Simulation summary

Calculations on V3AlC2N2 (space group P-6m2) with r²SCAN (remark: doubtful) yield a volume of the unit cell (8 atoms) of 72.49 Å³.
With PBEsol, we obtain for TaTi3Mo4 (space group Pmm2) a volume of the unit cell of 128.3 Å³ and a number of atoms in the cell of 8.
Calculations on InAu6Pd (space group P-6m2) with r²SCAN yield a volume of the unit cell (8 atoms) of 140.4 Å³ and a volume per atom of 17.55 Å³.
With r2SCAN0, we obtain for HfZrIr2As2 (space group P-4m2) a volume of the unit cell of 112.0 Å³, a number of formula units Z of 1 and a volume per atom of 18.67 Å³.
With r²SCAN, we obtain for Cu4S2Cl5 (space group P-1) a volume of the unit cell (11 atoms) of 250.4 Å³ and a volume per atom of 22.76 Å³.
With rSCAN, we obtain for Sn2CaTe3 (space group P-3m1) a volume of the unit cell of 197.8 Å³ and a number of formula units Z of 1.
With PET-MAD-S 1.6 (machine-learned potential), we obtain for AlInN2 (space group R3m) a volume of the unit cell (hexagonal axes) of 154.7 Å³, a number of atoms in the cell of 12 and a volume per atom of 12.89 Å³.
With r2SCAN+rVV10, we obtain for vanadium pentafluoride (space group Pnma) a volume of the unit cell of 622.1 Å³, a number of atoms in the cell of 48 and a volume per atom of 12.96 Å³.
With r2SCAN+rVV10, we obtain for Nb5S8 (space group P312) a volume of the unit cell (Z = 3) of 721.1 Å³.
With r²SCAN, we obtain for CrMnS2Cl (space group Pnma) a volume of the unit cell (20 atoms) of 380.2 Å³.
Calculations on CdPbCaO2Br2 (space group Cm) with HSE06 yield a volume of the unit cell (14 atoms) of 314.2 Å³.
Calculations on CrBe2F7 (space group R-3) with r2SCAN+U yield a volume of the unit cell (hexagonal axes) of 390.0 Å³ and a number of formula units Z of 3.
With PET-MAD-S 1.6 (machine-learned potential), we obtain for γ-CsPbI3 (space group Pnma) a volume of the unit cell of 922.4 Å³ and a number of atoms in the cell of 20.
With PET-OMAD-S (machine-learned potential), we obtain for AlRu4Si3 (space group Im-3m) a volume of the unit cell of 198.4 Å³ and a number of formula units Z of 2.
With r2SCAN+rVV10, we obtain for Zn2AuInSn2Te8 (space group P222) a volume of the unit cell of 457.4 Å³, a number of formula units Z of 1 and a volume per atom of 32.67 Å³.
With HSE06, we obtain for Zr2N2Se (space group P63/mmc) a volume of the unit cell of 151.3 Å³ and a number of formula units Z of 2.
Calculations on Al11Ni4 (space group P-1) with r²SCAN yield a volume of the unit cell of 206.8 Å³ and a number of atoms in the cell of 15.
Calculations on Ti7Al3B20 (space group P6/mmm) with r²SCAN yield a volume of the unit cell of 255.3 Å³, a number of formula units Z of 1 and a volume per atom of 8.510 Å³.
With PBEsol, we obtain for Ge3Si2 (space group Imm2) a volume of the unit cell of 431.3 Å³, a number of formula units Z of 4 and a volume per atom of 21.57 Å³.
Calculations on Au2IrMg3 (space group P4/mmm) with r²SCAN yield a volume of the unit cell of 99.08 Å³ and a number of formula units Z of 1.
With PBEsol, we obtain for PbY2CdO6 (space group R3) a volume of the unit cell (hexagonal axes) of 426.2 Å³, a number of atoms in the cell of 30 and a volume per atom of 14.21 Å³.
With LDA, we obtain for Al2Ge2O7 (space group C2/c) a volume of the unit cell of 486.4 Å³ and a number of formula units Z of 4.
Calculations on In3PAsSb (space group P3m1) with revPBE yield a volume of the unit cell (Z = 1) of 188.3 Å³.
With r2SCAN+rVV10, we obtain for GeTeS (space group P21/c) a volume of the unit cell of 1467 Å³ and a number of atoms in the cell of 48.